tetragonal SrAgZnGe2 (I-4m2) by DFT-r2SCAN => interband ε2 averaged over 800–2500 nm 13
C12H6N4O2Zn (Pc), electrons by HSE06 + SOC => Seebeck coefficient (1e+18 cm⁻³ doping, 300 K) -705 μV K⁻¹, Seebeck coefficient (1e+19 cm⁻³ doping, 300 K) -507 μV K⁻¹, Seebeck coefficient (1e+20 cm⁻³ doping, 300 K) -308 μV K⁻¹, Seebeck coefficient (1e+21 cm⁻³ doping, 300 K) -101 μV K⁻¹
orthorhombic FrAuPuSe3 (Cmcm) by r2SCAN+rVV10 => Au–Se nearest-neighbor distance 2.54 Å, Pu–Se nearest-neighbor distance 2.84 Å, Fr–Se nearest-neighbor distance 3.68 Å
Y4Mg3Ru (P4/mmm) by DFT-r2SCAN => real part of the relative permittivity at 633 nm -1.7, imaginary permittivity ε″ at 633 nm 15
SrCaCu4 (Immm) by DFT-r2SCAN => Sr 4d contribution to N(EF) in states per eV per Sr atom 0.46, Ca 3d contribution to N(EF) in states per eV per Ca atom 0.30, Cu 3d contribution to N(EF) in states per eV per Cu atom 0.062
tetragonal Sc4Fe (I4/m), uniaxially strained by +3% along [001], zero transverse strain by PET-OMat-S (machine-learned potential) => strain energy per atom 6.808 meV atom⁻¹, axial stress under uniaxial loading (tensile positive) 3.424 GPa
Y3RuGa3Ge2 (P-62m), (10-10) surface, 6.0 Å film by DFT-PBEsol => electron work function 3.40 eV
rhombohedral Sc3Hf4ZrN8 (R-3m) by DFT-r2SCAN => unscreened Drude plasma energy 6.71 eV, smallest eigenvalue of the unscreened plasma frequency tensor 6.59 eV, ħω of the lowest plasmon 2.73 eV, optical transparency window width ΔE above the plasmon 0.26 eV, plasmonic figure of merit −ε′/ε″ at 633 nm 8.1, solar absorptivity of the opaque material 19 %